ordered Bi2Te2.5S0.5 in Cm, free carriers (electrons) / r²SCAN with spin–orbit coupling (remark: The undoped crystal's own electrons and holes change the coefficient by 10 μV/K or more up to 10¹⁹ per cm³ at 300 K, up to 10¹⁹ at 600 K and up to 10²⁰ at 900 K, and the second set's often at heavier doping and lower temperature too. Those values hang on the gap, and on giving electrons and holes the same relaxation time. r2SCAN usually makes a gap too narrow. HSE06 gives these bands a gap of 0.04 eV) / Seebeck coefficient at 300 K (doping 1e+18 per cm³) -41 μV/K / Seebeck coefficient at 300 K (doping 1e+19 per cm³) -131 μV/K / Seebeck coefficient at 300 K (doping 1e+20 per cm³) -51 μV/K